First-principles data

Sc<sub>4</sub>NO<sub>3</sub> (Pm-3m, #221)
functional: DFT-PBEsol
cell volume (Z = 1): 86.48 Å³

VAg<sub>3</sub> (I4/mmm, #139)
functional: MACE-MPA-0 (machine-learned potential)
remark: not the ground state
cell volume: 139.9 Å³
number of formula units Z: 2
volume per atom: 17.48 Å³

BN (F-43m)
functional: SevenNet-0 (machine-learned potential)
cell volume: 47.42 Å³
number of atoms in the cell: 8

MgMn3SSeTe2 (Pm)
functional: DFT-r2SCAN
remark: not the ground state
cell volume: 224.6 Å³
number of formula units Z: 1

La<sub>31</sub>Zr (Pm-3m, #221)
functional: DFT-r2SCAN
cell volume (32 atoms): 1164 Å³

Sr<sub>2</sub>CaTi<sub>3</sub>O<sub>9</sub> (Cmmm, #65)
functional: DFT (LDA)
cell volume: 340.9 Å³
number of formula units Z: 2

Li<sub>3</sub>Ag<sub>3</sub>Cl<sub>5</sub>Br (P3m1, #156)
functional: DFT (LDA)
cell volume: 215.9 Å³
number of formula units Z: 1

BaZn<sub>2</sub>AlSn (I4mm, #107)
functional: DFT-r2SCAN
cell volume (10 atoms): 241.2 Å³
volume per atom: 24.12 Å³

Ca<sub>2</sub>MoSeO<sub>8</sub> (I-4, #82)
functional: DFT-PBEsol
cell volume (24 atoms): 301.3 Å³

YMn3Fe4O12 (Immm, orthorhombic)
functional: PBE+U
cell volume (Z = 2): 425.2 Å³

Ba3HgAl2O5Te (P213)
functional: DFT-r2SCAN
cell volume (Z = 4): 981.6 Å³
volume per atom: 20.45 Å³

K<sub>2</sub>BaCdP<sub>2</sub> (Pmc2<sub>1</sub>, #26)
functional: DFT-r2SCAN
cell volume: 345.8 Å³
number of atoms in the cell: 12